First-principles data

Calculations on spinel MnSc$_2$S$_4$ with DFT (r2SCAN) yield an electron density of states mass of 0.79 m_e, an effective density of conduction states at 300 K of 1.8e+19 per cm³, a distance to the next conduction band of its spin of 0.07 eV, a hole mass of 1.0 m_e, a hole density of states mass of 1.7 m_e and an effective density of valence states at 300 K of 5.5e+19 per cm³.
With DFT (r2SCAN), we obtain for CaGa2Se2Te2 (Cccm) (+1.2% biaxial strain in the (001) plane) a theoretical smallest direct gap of 1.395 eV.